With DFT (r2SCAN), we obtain for Sc₃AuSi₃ (Pnma, no. 62) a conventional cell volume of 494.8 Å³ and a number of formula units Z of 4.
With DFT (r2SCAN), we obtain for NaAu₇O₄ (C2/m, no. 12) a conventional cell volume of 428.6 Å³, a number of atoms in the cell of 24 and a volume per atom of 17.86 Å³.